DFT results

Crystal; Space group; System; Method; Remark; Result; experiment
NiPtBr6; R-3; -; r2SCAN; not the ground state; lowest optical phonon at the zone centre (negative if imaginary) 61.72 cm⁻¹; -
film of orthorhombic InBr(111) on α-Nd2S3(100); -; -; r2SCAN+rVV10; -; "work of separation 0.64 J/m²; shortest distance across 2.64 Å; interface dipole -0.52 eV"; -
hexagonal Al2 Fe3 Si1; P6_3/mmc; -; r2SCAN; -; "nearest neighbours (Fe–Si) 2.34 Å; nearest neighbours (Fe–Al) 2.69 Å"; -
CrB-type SrGe; -; -; r2SCAN; -; net moment 0.00 μB per atom; -
Sr3NiTc2O9; P-3m1; -; r2SCAN+U; -; states at the Fermi level 0.21 per eV per atom; -
film of monoclinic As2Se3(010) on orthorhombic PbZrO3(100); -; -; r2SCAN+rVV10; -; "work of separation 0.51 J/m²; shortest distance across 1.85 Å; interface dipole 0.68 eV"; -
spinel Tm2CdS4; -; -; r2SCAN+D4; -; "density 5.66 g/cm³; energy above competing phases -20 meV/atom"; density = 5.63 g/cm³ (spinel)
Sn0.75Ti0.25S2; Fd-3m; configurationally random alloy; HSE06; -; calculated band gap 1.48 eV; -
tetragonal Ag2 Be1 Ge1 Se4; I-4; hole-type charge carriers; r2SCAN+SOC; The undoped crystal's own electrons and holes change the coefficient by 10 μV/K or more up to 10¹⁸ per cm³ at 900 K, and the second set's often at heavier doping and lower temperature too. Those values hang on the gap, and on giving electrons and holes the same relaxation time. r2SCAN usually makes a gap too narrow. HSE06 gives these bands a gap of 1.63 eV; "Seebeck coefficient at 600 K (doping 1e+18 per cm³) 675 μV/K; Seebeck coefficient at 600 K (doping 1e+19 per cm³) 479 μV/K; Seebeck coefficient at 600 K (doping 1e+20 per cm³) 297 μV/K; Seebeck coefficient at 600 K (doping 1e+21 per cm³) 150 μV/K"; -
monoclinic CaI2·2H2O; C2/m; -; HSE06; -; "calculated least direct gap 5.20 eV; calculated band gap with spin-orbit coupling 4.94 eV; calculated least direct gap with spin-orbit coupling 4.94 eV"; -
hexagonal B1 Ba1 F10 P1; P-62m; -; r2SCAN; -; "powder d 0.03 pm/V; largest d with pump and harmonic polarised alike 0.04 pm/V; Miller ratio 0.042 pm/V"; -
InTaI6; C2/m; -; r2SCAN+rVV10; -; "permittivity at 633 nm (ε1) 8.5; permittivity at 633 nm (ε2) 6.8"; -
Hf2AlC; R-3m; -; PBEsol; -; elastic Debye temperature 405.0 K; -
amorphous Sn–Zn–Ga–O (15.1 at.% Sn, 14.3 at.% Zn, 10.4 at.% Ga and 60.2 at.% O); -; -; r2SCAN+rVV10; "a learned potential made the glass; this method failed its lab check; its conductivities tend to be low"; "Allen-Feldman thermal conductivity (100 K) 0.460 W/(m K); Allen-Feldman thermal conductivity (150 K) 0.609 W/(m K); Allen-Feldman thermal conductivity (200 K) 0.709 W/(m K); Allen-Feldman thermal conductivity (250 K) 0.778 W/(m K); Allen-Feldman thermal conductivity (400 K) 0.884 W/(m K); Allen-Feldman thermal conductivity (500 K) 0.916 W/(m K)"; -
amorphous Hf38Zr29La21Mg12 oxynitride with 40% N; -; -; r2SCAN+rVV10; "a learned potential made the glass; this method failed its lab check; its conductivities tend to be low"; "Allen-Feldman thermal conductivity at 300 K 0.749 W/(m K); thermal diffusivity at 300 K 0.328 mm²/s"; -
orthorhombic Ru2Ge3; -; hole-type charge carriers; r2SCAN+SOC; The undoped crystal's own electrons and holes change the coefficient by 10 μV/K or more up to 10¹⁸ per cm³ at 600 K and up to 10¹⁹ at 900 K, and the second set's often at heavier doping and lower temperature too. Those values hang on the gap, and on giving electrons and holes the same relaxation time. In the DFT code and without spin-orbit coupling, HSE06 gives these bands a gap of 0.87 eV; "Seebeck coefficient at 300 K (doping 1e+18 per cm³) 334 μV/K; Seebeck coefficient at 300 K (doping 1e+19 per cm³) 154 μV/K; Seebeck coefficient at 300 K (doping 1e+20 per cm³) 43 μV/K; Seebeck coefficient at 300 K (doping 1e+21 per cm³) 32 μV/K"; -